Cs2Zr(AsO4)2 [P-3] by r2SCAN -> electrons per atom (filled shells, As 4p) 1.2, band centre from the valence band top (filled shells, As 4p) -4.17 eV, electrons per atom (filled shells, O 2p) 5.0, band centre from the valence band top (filled shells, O 2p) -1.77 eV
Ca₆Ga₂O [P2₁/c] by r2SCAN -> electrons per atom (filled shells, Ga 4s) 1.6, band centre from the Fermi level (filled shells, Ga 4s) -5.63 eV, electrons per atom (filled shells, Ga 4p) 3.7, band centre from the Fermi level (filled shells, Ga 4p) -0.94 eV, electrons per atom (filled shells, O 2p) 5.4, band centre from the Fermi level (filled shells, O 2p) -4.90 eV
AgBi₂O₄ [P4/ncc] by r2SCAN -> electrons per atom (filled shells, O 2p) 5.0, band centre from the valence band top (filled shells, O 2p) -3.34 eV
K₂LiInMo₃O₁₂ [P2₁] by r2SCAN -> electrons per atom (filled shells, K 3p) 6.0, band centre from the valence band top (filled shells, K 3p) -10.65 eV, electrons per atom (filled shells, In 5s) 0.5, band centre from the valence band top (filled shells, In 5s) -4.99 eV, electrons per atom (filled shells, In 5p) 0.7, band centre from the valence band top (filled shells, In 5p) -3.38 eV
Na₃Sc₂USe₆ [C2/m] by r2SCAN -> electrons per atom (filled shells, Sc 3d) 1.6, electrons per atom (filled shells, U 6d) 2.1, electrons per atom (filled shells, U 5f) 3.2, band centre from the valence band top (filled shells, U 5f) -0.29 eV, electrons per atom (filled shells, Se 4p) 4.9, band centre from the valence band top (filled shells, Se 4p) -3.55 eV
La₂MnAgAs₂O₂ [P4̄m2] by r2SCAN -> electrons per atom (filled shells, Ag 4d) 9.8, band centre from the Fermi level (filled shells, Ag 4d) -4.91 eV, electrons per atom (filled shells, As 4s) 1.7, band centre from the Fermi level (filled shells, As 4s) -10.76 eV, electrons per atom (filled shells, As 4p) 4.1, band centre from the Fermi level (filled shells, As 4p) -2.43 eV
BaPd2Zn2 [Fddd] by r2SCAN -> electrons per atom (filled shells, Ba 5p) 6.0, band centre from the Fermi level (filled shells, Ba 5p) -13.87 eV, electrons per atom (filled shells, Pd 4d) 9.6, band centre from the Fermi level (filled shells, Pd 4d) -3.03 eV, electrons per atom (filled shells, Zn 3d) 10, band centre from the Fermi level (filled shells, Zn 3d) -7.31 eV
Am(NO3)(SO4)·3H2O [P21/m] by r2SCAN+rVV10 -> electrons per atom (filled shells, N 2p) 1.8, band centre from the valence band top (filled shells, N 2p) -9.81 eV, electrons per atom (filled shells, H 1s) 0.3, band centre from the valence band top (filled shells, H 1s) -8.45 eV, electrons per atom (filled shells, Am 6d) 1.1, band centre from the valence band top (filled shells, Am 6d) -5.59 eV
C₈H₉F₈N₄NiP [P4/nmm] by r2SCAN+rVV10 -> electrons per atom (filled shells, N 2p) 3.2, band centre from the valence band top (filled shells, N 2p) -5.07 eV, electrons per atom (filled shells, H 1s) 0.6, band centre from the valence band top (filled shells, H 1s) -6.56 eV, electrons per atom (filled shells, F 2p) 5.6, band centre from the valence band top (filled shells, F 2p) -4.95 eV
HfTi₇N₈ [Fm3̄m] by r2SCAN -> electrons per atom (filled shells, Hf 5d) 2.3, band centre from the Fermi level (filled shells, Hf 5d) -5.23 eV, electrons per atom (filled shells, Ti 3d) 2.5, band centre from the Fermi level (filled shells, Ti 3d) -3.98 eV, electrons per atom (filled shells, N 2p) 4.2, band centre from the Fermi level (filled shells, N 2p) -5.56 eV
Sn₂TeBr₂ [R3̄m] by r2SCAN+rVV10 -> electrons per atom (filled shells, Sn 5s) 1.9, band centre from the valence band top (filled shells, Sn 5s) -5.75 eV, electrons per atom (filled shells, Sn 5p) 1.7, electrons per atom (filled shells, Te 5s) 1.8, band centre from the valence band top (filled shells, Te 5s) -11.07 eV, electrons per atom (filled shells, Te 5p) 4.4
LuFe₆Sn₆ [P6/mmm] by r2SCAN -> electrons per atom (filled shells, Sn 5s) 1.4, band centre from the Fermi level (filled shells, Sn 5s) -8.13 eV, electrons per atom (filled shells, Sn 5p) 2.9, band centre from the Fermi level (filled shells, Sn 5p) -3.89 eV
La₅Pd₂As [I4/mcm] by r2SCAN -> electrons per atom (filled shells, La 5d) 2.1, band centre from the Fermi level (filled shells, La 5d) -1.81 eV, electrons per atom (filled shells, La 4f) 0.2, band centre from the Fermi level (filled shells, La 4f) -1.73 eV, electrons per atom (filled shells, Pd 4d) 9.1, band centre from the Fermi level (filled shells, Pd 4d) -3.56 eV
Ba₂Ga₇Ge [P4̄m2] by r2SCAN -> electrons per atom (filled shells, Ba 5p) 5.9, band centre from the Fermi level (filled shells, Ba 5p) -13.85 eV, electrons per atom (filled shells, Ga 4s) 1.1, band centre from the Fermi level (filled shells, Ga 4s) -6.45 eV, electrons per atom (filled shells, Ga 4p) 2.3, band centre from the Fermi level (filled shells, Ga 4p) -3.36 eV
C₈H₁₀Cl₂MnN₄O₂ [C2/c] by r2SCAN+rVV10 -> electrons per atom (filled shells, Mn 3d) 5.2, band centre from the valence band top (filled shells, Mn 3d) -1.88 eV, electrons per atom (filled shells, C 2p) 2.3, band centre from the valence band top (filled shells, C 2p) -6.29 eV, electrons per atom (filled shells, O 2p) 5.0, band centre from the valence band top (filled shells, O 2p) -4.55 eV
VC10O6N3H8 [C2] by r2SCAN+rVV10 -> electrons per atom (filled shells, N 2p) 3.6, band centre from the valence band top (filled shells, N 2p) -5.51 eV, electrons per atom (filled shells, H 1s) 0.6, band centre from the valence band top (filled shells, H 1s) -6.34 eV